compound; space group; functional; result
B3InP4; P-4m2; PBEsol; unit cell volume (8 atoms) 114.3 Å³
Co5Ni3; Pm-3m; r2SCAN; "unit cell volume (Z = 4) 341.4 Å³; volume per atom 10.67 Å³"
Br4Cl2Cs2Se; I4/mmm; HSE06; "unit cell volume (18 atoms) 644.1 Å³; volume per atom 35.78 Å³"
AuGe2PtTh; I4mm; r2SCAN+rVV10; "unit cell volume 199.0 Å³; number of formula units Z 2"
CrTa5; P4/mmm; HSEsol; unit cell volume (6 atoms) 99.70 Å³
Fe2S8SiZn3; Pc; r2SCAN; "unit cell volume (Z = 2) 574.6 Å³; volume per atom 20.52 Å³"
Ca6La5InGa18O6S36; P1; HSE06; "unit cell volume 1585 Å³; number of formula units Z 1"
CN2Zr3; P-3m1; SevenNet-l3i5 (machine-learned potential); unit cell volume (Z = 1) 75.49 Å³
NbIr; P4/mmm; revPBE; unit cell volume (2 atoms) 32.42 Å³
Si2Ti2W; P4/mbm; r2SCAN; "unit cell volume (10 atoms) 146.6 Å³; volume per atom 14.66 Å³"
Al3As4Ga; P-43m; MACE-MPA-0 (machine-learned potential); "unit cell volume 187.9 Å³; number of atoms in the cell 8"
AuFrSe; Cmcm; PBEsol; "unit cell volume 442.5 Å³; number of atoms in the cell 12"